With r2SCAN meta-GGA, we obtain for NiGe3P4 (I-42m) a solar absorptance of an opaque sample of 53 %, a T_vis of a 10 nm film of 21 %, a bandwidth of hyperbolic dispersion of 0.00 eV and a mean imaginary part of the interband dielectric function from 800 to 2500 nm of 8.5.
Calculations on MgZnSi (F-43m) with r2SCAN meta-GGA yield a 400–700 nm absorption cross section per volume of a sphere in water in the small-particle limit of 3.7 μm²/μm³ and a 700–1350 nm absorption cross section per volume of a sphere in water in the small-particle limit of 0.06 μm²/μm³.
Calculations on RbTlSnBr4 (I4mm) with r2SCAN+rVV10 shifted to the HSE06 gap yield a computed absorption onset relative to the band gap of 0.01 eV, an E_onset (direct absorption, α = 10/μm) of 2.19 eV, a direct optical absorption coefficient α at λ = 589 nm of 9.8 per μm and an ideal solar cell efficiency for a 0.5 μm thick absorber with direct absorption only of 31.8 %.
With r2SCAN meta-GGA, we obtain for FeCo₁₄Ir (Amm2) a formation energy of 0.0 eV/atom.
Calculations on Sr₂Te₂S₅ (P1̄) with r2SCAN+rVV10 yield a Vzz(Sr) of -2.14 ×10²¹ V/m², an asymmetry parameter of the electric field gradient at Sr of 0.74, a magnitude of CQ(Sr) of 15.8 MHz, a highest ν_NQR(Sr) of 2.52 MHz, a Vzz(Te) of -63.5 ×10²¹ V/m² and an asymmetry parameter of the electric field gradient at Te of 0.45.
With r2SCAN+D3(BJ)+SOC, we obtain for TiMoSSe₃ (P3m1) a density of electronic states g(E) within roughly 0.2 eV on either side of the Fermi level of 0.297 states/eV per atom.
With r2SCAN+U, we obtain for a neutral oxygen vacancy defect (Va_O) in cobalt(II) pyrovanadate (P2₁/c) (4e (0.32, 0.63, 0.65), O-rich environment) a total magnetic moment change ΔM of 2 Bohr magnetons.
With HISS, we obtain for ZrRuIrSi₂ (I4̄m2) a computed energy gap of 0.0 eV.
With HSE06 hybrid DFT, we obtain for BaZn₂GeSi (I4mm) an average volume per atom of 21 Å3/atom.
Calculations on Li₂NpSe₃ (Cmmm) with r2SCAN meta-GGA yield a magnitude of ms(Np) with SOC of 2.88 Bohr magnetons.
With DFT (PBEsol), we obtain for MnCo₂Sn₃ (Cmmm) (-1% (100) biaxial strain) a lowest ω_opt(Γ) (< 0 if imaginary) of 86.29 cm-1.
With r2SCAN meta-GGA, we obtain for the (0001) surface of layered caesium antimony iodide a surface energy of 0.1 J/m².
Calculations on a film of trigonal SnSe₂(0001) on rhombohedral IrF₃(0001) with r2SCAN+rVV10 yield a shortest film–substrate distance of 2.38 Å and an interface dipole of -1.76 eV.
With r2SCAN+U, we obtain for Bi₃CrO₇ (C222₁) a largest local spin moment inside an integration sphere of 2.06 Bohr magnetons and an energy of the lowest competing magnetic order relative to the lowest altermagnetic order of -169 meV per magnetic atom.
Calculations on substitutional silicon on the gallium site (Si_Ga) in CuPt-ordered GaAs₀.₅P₀.₅ (R3m) (3a position with (x, y, z) = (0, 0, 0)) with r2SCAN with HSE06 band edges yield a (+1/0) donor level above the valence band of 1.84 eV and a (+1/0) donor level below the conduction band of 0.01 eV.
With r2SCAN meta-GGA, we obtain for Nd₂Mo₄O₁₅ (P1̄) a Nd 5d PDOS per atom integrated over occupied states of 1.1, an occupied Nd 5d band center relative to the valence band maximum of -2.74 eV, a Mo 4d PDOS per atom integrated over occupied states of 3.4, an occupied Mo 4d band center relative to the valence band maximum of -3.59 eV, an O 2p PDOS per atom integrated over occupied states of 4.7 and an occupied O 2p band center relative to the valence band maximum of -1.89 eV.